At the DFT-PBEsol level, V$_2$Pd in Fmmm shows a unit cell volume (Z = 4) of 161.8 Å³. At the sX-LDA level, HfSnO$_4$ in Cmmm shows a unit cell volume (12 atoms) of 139.9 Å³ and a volume per atom of 11.66 Å³. According to DFT (r2SCAN), Li$_4$RaAs$_2$ in R$\bar{3}$m has a unit cell volume (hexagonal axes) of 451.7 Å³, a number of formula units Z of 3 and a volume per atom of 21.51 Å³. According to DFT (r2SCAN), BPSe4 in I-4 has a unit cell volume (Z = 2) of 278.4 Å³. According to r2SCAN+U+rVV10, K3Mn2Br7 in P63 has a unit cell volume of 773.0 Å³ and a number of atoms in the cell of 24. At the DFT (r2SCAN) level, Al$_2$GeSiO$_7$ in Cm shows a unit cell volume of 229.4 Å³ and a number of formula units Z of 2. At the DFT (LDA) level, anti-CdI2-type dititanium monoxide shows a unit cell volume (3 atoms) of 34.83 Å³. At the vdW-DF-C09 level, NaAg$_2$AlF$_6$ in Fm$\bar{3}$m shows a unit cell volume of 492.1 Å³ and a number of formula units Z of 4. According to DFT (r2SCAN), Zn$_4$Ga$_4$Al$_3$ in P$\bar{1}$ has a unit cell volume of 181.6 Å³ and a number of atoms in the cell of 11. At the DFT-PBEsol level, ScVCd in I4mm shows a unit cell volume of 107.9 Å³ and a number of formula units Z of 2. At the DFT-PBE level, gallium monoarsenide in P6$_3$/mmc shows a unit cell volume (Z = 2) of 79.46 Å³. At the DFT (r2SCAN) level, nickel diphosphide in Pnnm shows a unit cell volume (Z = 2) of 82.32 Å³. According to DFT (r2SCAN), Co$_3$IrAlGa$_3$ in Pmmm (remark: doubtful: the cells may be in different spin or electronic states, so their differences needn't come from the stated change) has a unit cell volume of 97.04 Å³, a number of atoms in the cell of 8 and a volume per atom of 12.13 Å³. At the r2SCAN0+SOC level, LiZrAsO$_5$ in C2/c shows a unit cell volume (Z = 4) of 421.9 Å³. According to DFT-PBE, RuMoSi4 in Cmme has a unit cell volume (24 atoms) of 323.7 Å³. At the rMS-RPBEl level, ZrRh in Pnma shows a unit cell volume of 144.8 Å³, a number of formula units Z of 4 and a volume per atom of 18.11 Å³.